We ran r²SCAN on Y3ScZn4 in R-3m (remark: metallic, and in good metals electrons carry most of the heat) and found that its Pugh's ductility index (B/G) is 1.72, its longitudinal speed of sound is 4.70 km/s, its sound velocity vT (shear mode) is 2.69 km/s, its vm is 2.99 km/s, its characteristic Debye temperature Θ is 319 K and its minimal lattice thermal conductivity (k_min) is 0.72 W/(m K).